First-principles data

Formula & Space group & System & Method & Remark & Result & expt. \\
\hline
inverse spinel Cd2SnO4 & Imma & - & r2SCAN & - & polycrystalline shear wave velocity 2.458 km s⁻¹; Debye temperature from elastic wave velocities 341.2 K & - \\
orthorhombic LuOs$_{2}$AlC & Cmcm, no. 63 & - & r2SCAN & - & E$_{form}$ -0.4 eV atom⁻¹ & - \\
orthorhombic KSrNi$_{4}$As$_{4}$ & Cmmm, no. 65 & - & r²SCAN+rVV10 & - & degree of current spin polarization (negative when minority-spin dominated) 0.0 %; RMS Fermi velocity v$_{F}$,rms 4.51 10⁵ m/s; minimum plasma frequency over all directions 2.33 eV; ρλ product 14.1 10⁻¹⁶ Ω m²; best-axis ρλ product 10.5 10⁻¹⁶ Ω m²; ρλ along the worst axis 34.3 10⁻¹⁶ Ω m² & - \\
K3AuO & Pm-3m & - & PBEsol+D3 & doubtful & m$_{h}$* (harmonic average over directions) 1.892 mₑ & - \\
rock-salt calcium sulfide & - & +2.4% strain along the [001] axis, no transverse cell relaxation & HSE06@PBE & - & theoretical min. direct gap 4.410 eV & unstrained CaS (NaCl structure, Fm-3m): smallest direct gap = 5.34 eV (2 K, at X) \\
Ba3LaAs3 & R3c & - & r²SCAN+rVV10 & - & E$_{form}$ -1.5 eV atom⁻¹ & - \\
triclinic OsGe$_{4}$P$_{4}$ & P1, no. 1 & - & HSE06 & - & theoretical electronic band gap 1.8 eV & - \\
Mg2Ir3Al2 & I4/mmm & - & r2SCAN & - & line resistivity at 8 nm linewidth and 300 K (square cross-section, r2SCAN) 16.6 μΩ-cm & - \\
tetragonal Ta$_{2}$RuAl & I4/mmm, no. 139 & - & PBEsol & - & lowest zone-center optical phonon frequency (negative if imaginary) 87.64 cm^-1 & - \\
cubic zirconium nitride (ZrN) & Fm$\bar{3}$m, no. 225 & with the lattice vectors of TiN & PBE & - & DOS within ~0.2 eV of E$_{F}$ 0.264 states/eV per atom; Fermi velocity averaged over the Fermi surface 12.03 10⁵ m/s & - \\
rhombohedral La$_{2}$(N$_{2}$)(CN$_{2}$) & R$\bar{3}$m, no. 166 & - & HSE06 & - & theoretical electronic band gap 1.8 eV & - \\
rutile iridium oxide & - & (100) slab, slab thickness = 9.0 Å & PBE & - & DOS within ~0.2 eV of E$_{F}$ 0.730 states/eV per atom & - \\